Computed values

compound  symmetry  functional  plasma frequency [eV]  rms Fermi velocity [×10⁵ m/s]  resistivity times mean free path [×10⁻¹⁶ Ω m²]  lowest plasma frequency [eV]  highest plasma frequency [eV]  resistivity times mean free path along best axis [×10⁻¹⁶ Ω m²]
Nb5MoRu2  I4/mmm  r2SCAN meta-GGA  5.10  5.33  11.5  5.07  5.17  11.2
Hf4Au2CN  P-3m1  r2SCAN meta-GGA  3.34  3.36  16.8  1.97  3.85  13.0
CuPtO4  P2_1/c  r2SCAN+U  1.58  2.29  46.6  1.46  1.65  43.6
Y3Ni8Zn  R3m  r2SCAN meta-GGA  2.80  2.64  17.3  2.68  2.85  16.9
Sr2MnPd3As4  P-4m2  r2SCAN meta-GGA  2.95  4.70  29.3  1.00  3.54  20.8
SrZn4  Cmcm  r2SCAN meta-GGA  5.05  6.22  13.2  4.64  5.51  11.2
Ni12SiB5  Immm  r2SCAN meta-GGA  2.78  2.31  16.0  2.57  3.12  13.0
Ti3WIr2  P4/mmm  r2SCAN meta-GGA  3.84  3.86  13.6  2.81  4.26  10.7
Sc2Rh  I4/mcm  r2SCAN meta-GGA  3.12  2.71  15.4  2.66  3.32  13.9
Ti2TaPd3  Cmmm  r2SCAN meta-GGA  4.44  3.79  10.5  3.58  5.58  7.38
Mg2Pd6Te  P-62m  r2SCAN meta-GGA  4.27  6.48  18.1  3.77  5.12  12.3
Y2AuZn  Pm  r2SCAN meta-GGA  3.21  3.72  19.2  2.18  4.17  11.9
Ba3InSb2O9  P-3m1  r2SCAN meta-GGA  2.87  9.68  57.8  1.73  3.29  43.9
PuRhIrGe2  I-4m2  r2SCAN meta-GGA  3.12  3.61  23.2  2.66  3.89  17.3
Ba2IrAl2  R-3m  r2SCAN meta-GGA  3.08  4.65  29.6  0.59  3.75  20.3
TlAuBr3  Cmc21  r2SCAN+rVV10  2.88  9.77  57.8  0.17  4.98  19.4